First-principles data

aluminum-doped GeO2 with a dopant concentration of 10^15.3 cm⁻³, annealed at 900 °C after growth at 1250 °C, an anion share of 1 and a hydrogen partial pressure of 10^0 bar; VASP (PBEsol) (remark: hydrogen from H2 or its compound with the anion, whichever gives it the lower chemical potential); acceptor level E_A 0.112 eV